Calculated properties

[r2SCAN] YAgSe2 (yttrium silver selenide) (space group P3m1, trigonal): unit-cell volume = 105.5 Å³, number of atoms in the cell = 4, volume per atom = 26.38 Å³
[LDA] Sn2TiS3Se3 (space group P3m1): unit cell volume (Z = 1) = 197.7 Å³
[r2SCAN] intermetallic TiMoTc2 (space group Fm-3m, cubic): cell volume V = 237.6 Å³, number of atoms in the cell = 16, volume per atom = 14.85 Å³
[PET-OMAD-S (machine-learned potential)] NbGa2PO8 (space group P-4, tetragonal): cell volume (12 atoms) = 217.9 Å³
[PET-OMat-S (machine-learned potential)] gold monoselenide (AuSe) (space group C2/c, monoclinic): unit cell volume (8 atoms) = 189.9 Å³
[MACE-MPA-0 (machine-learned potential)] intermetallic MnFe (space group Pm-3m, cubic): cell volume V = 22.19 Å³, number of atoms in the cell = 2, volume per atom = 11.09 Å³
[r2SCAN] SrZnAl2Si (strontium zinc aluminum silicide) (space group I4mm, tetragonal): unit cell volume (10 atoms) = 200.0 Å³, volume per atom = 20.00 Å³
[PBEsol] Cd4SSeTe2 (space group I-42m): unit cell volume = 478.2 Å³, number of atoms in the cell = 16
[LAK] Al2Zn15Mg14Si29P60 (space group I-4, tetragonal): cell volume (Z = 2) = 4860 Å³
[r²SCAN+rVV10] intermetallic K2NaAlBi2 (space group Ibam, orthorhombic): unit cell volume (Z = 4) = 806.9 Å³
[r2SCAN] PdPtIn2 (space group P4/mmm): unit cell volume (Z = 1) = 70.22 Å³
[PBEsol] RaCd30S31 (space group R-3): cell volume V (hexagonal axes, Z = 3) = 3733 Å³
[PET-MAD-S 1.6 (machine-learned potential)] rutile zinc(II) fluoride: unit cell volume = 69.16 Å³, number of atoms in the cell = 6, volume per atom = 11.53 Å³
[MS1] tetragonal diplatinum silicide: volume of the conventional unit cell (Z = 2) = 90.94 Å³
[PBE] ScTaCo2Sb2 (scandium tantalum cobalt antimonide) (space group R3m, rhombohedral): unit-cell volume (hexagonal axes) = 325.8 Å³, number of atoms in the cell = 18
[WC] cubic lanthanum dihydride: cell volume = 175.2 Å³, number of formula units Z = 4, volume per atom = 14.60 Å³